When FeI4Li (space group P-42c) is calculated with r2SCAN+U+rVV10 shifted to the HSE06 gap, the theoretical absorption onset relative to the band gap is 0.06 eV, the energy at which direct absorption first reaches 10 per micrometre is 2.49 eV, the direct absorption coefficient at 589 nm is 0.00 per μm and the ideal solar cell efficiency η (thickness L = 0.5 μm, direct absorption) is 16.5 %.

We ran r2SCAN shifted to the HSE06 gap on LiTlNbF6 (space group P-31c) and found that its theoretical absorption onset relative to the band gap is 3.84 eV, its energy at which direct absorption first reaches 10 per micrometre is 6.36 eV, its direct absorption coefficient at 589 nm is 0.00 per μm and its ideal solar cell efficiency η (thickness L = 0.5 μm, direct absorption) is 1.5 %.

We ran r2SCAN+rVV10 shifted to the HSE06 gap on As2MgRb4 (space group R-3m) and found that its theoretical absorption onset relative to the band gap is 0.54 eV, its energy at which direct absorption first reaches 10 per micrometre is 2.23 eV, its direct absorption coefficient at 589 nm is 8.7 per μm and its ideal solar cell efficiency η (thickness L = 0.5 μm, direct absorption) is 17.6 %.

When Br3Cs3F (space group C2/m) is calculated with r2SCAN+rVV10 shifted to the HSE06 gap, the theoretical absorption onset relative to the band gap is 0.06 eV, the energy at which direct absorption first reaches 10 per micrometre is 2.40 eV, the direct absorption coefficient at 589 nm is 0.00 per μm and the ideal solar cell efficiency η (thickness L = 0.5 μm, direct absorption) is 13.8 %.

We ran r2SCAN+U shifted to the HSE06 gap on Ac2NiRhO6 (space group P21/c) and found that its theoretical absorption onset relative to the band gap is 0.11 eV, its energy at which direct absorption first reaches 10 per micrometre is 1.73 eV, its direct absorption coefficient at 589 nm is 21 per μm and its ideal solar cell efficiency η (thickness L = 0.5 μm, direct absorption) is 25.0 %.

We ran r2SCAN shifted to the HSE06 gap on AuBaFS (space group Cmme) and found that its theoretical absorption onset relative to the band gap is 0.04 eV, its energy at which direct absorption first reaches 10 per micrometre is 3.51 eV, its direct absorption coefficient at 589 nm is 0.00 per μm and its ideal solar cell efficiency η (thickness L = 0.5 μm, direct absorption) is 14.0 %.

We ran r2SCAN shifted to the HSE06 gap on Ca4AsS2Cl (space group I4/mmm) and found that its theoretical absorption onset relative to the band gap is 0.06 eV, its energy at which direct absorption first reaches 10 per micrometre is 2.96 eV, its direct absorption coefficient at 589 nm is 0.00 per μm and its ideal solar cell efficiency η (thickness L = 0.5 μm, direct absorption) is 15.7 %.

We ran r2SCAN+rVV10 shifted to the HSE06 gap on In2S3 (space group Pbam) and found that its theoretical absorption onset relative to the band gap is 0.17 eV, its energy at which direct absorption first reaches 10 per micrometre is 3.44 eV, its direct absorption coefficient at 589 nm is 0.00 per μm and its ideal solar cell efficiency η (thickness L = 0.5 μm, direct absorption) is 15.7 %.

When ClITl (space group I4/mmm) is calculated with r2SCAN shifted to the HSE06 gap + SOC, the theoretical absorption onset relative to the band gap is 0.20 eV, the energy at which direct absorption first reaches 10 per micrometre is 2.95 eV, the direct absorption coefficient at 589 nm is 0.00 per μm and the ideal solar cell efficiency η (thickness L = 0.5 μm, direct absorption) is 13.5 %.

We ran r2SCAN shifted to the HSE06 gap on Mg4OP2 (space group I4/mmm) and found that its theoretical absorption onset relative to the band gap is 0.91 eV, its energy at which direct absorption first reaches 10 per micrometre is 3.49 eV, its direct absorption coefficient at 589 nm is 0.00 per μm and its ideal solar cell efficiency η (thickness L = 0.5 μm, direct absorption) is 3.5 %.

We ran r2SCAN+rVV10 shifted to the HSE06 gap on CdSe4SnTl2 (space group I-42m) and found that its theoretical absorption onset relative to the band gap is 1.02 eV, its energy at which direct absorption first reaches 10 per micrometre is 2.45 eV, its direct absorption coefficient at 589 nm is 0.67 per μm and its ideal solar cell efficiency η (thickness L = 0.5 μm, direct absorption) is 10.2 %.

We ran r2SCAN+U+rVV10 shifted to the HSE06 gap on FeSnF6·6H2O (space group R-3) and found that its theoretical absorption onset relative to the band gap is 3.22 eV, its energy at which direct absorption first reaches 10 per micrometre is 7.86 eV, its direct absorption coefficient at 589 nm is 0.00 per μm and its ideal solar cell efficiency η (thickness L = 0.5 μm, direct absorption) is 0.7 %.

We ran r2SCAN shifted to the HSE06 gap on F6IrRu (space group R-3) and found that its theoretical absorption onset relative to the band gap is 0.04 eV, its energy at which direct absorption first reaches 10 per micrometre is 2.51 eV, its direct absorption coefficient at 589 nm is 0.00 per μm and its ideal solar cell efficiency η (thickness L = 0.5 μm, direct absorption) is 12.2 %.

When AsGeP (space group C2) is calculated with r2SCAN+rVV10 shifted to the HSE06 gap, the theoretical absorption onset relative to the band gap is 0.26 eV, the energy at which direct absorption first reaches 10 per micrometre is 2.56 eV, the direct absorption coefficient at 589 nm is 0.00 per μm and the ideal solar cell efficiency η (thickness L = 0.5 μm, direct absorption) is 12.6 %.

We ran r2SCAN shifted to the HSE06 gap on Cr3Mg2S8Ti (space group R-3m) and found that its theoretical absorption onset relative to the band gap is 0.02 eV, its energy at which direct absorption first reaches 10 per micrometre is 1.65 eV, its direct absorption coefficient at 589 nm is 6.8 per μm and its ideal solar cell efficiency η (thickness L = 0.5 μm, direct absorption) is 29.5 %.

We ran r2SCAN+U shifted to the HSE06 gap on F6FrMo (space group Immm) and found that its theoretical absorption onset relative to the band gap is 3.42 eV, its energy at which direct absorption first reaches 10 per micrometre is 5.80 eV, its direct absorption coefficient at 589 nm is 0.00 per μm and its ideal solar cell efficiency η (thickness L = 0.5 μm, direct absorption) is 0.2 %.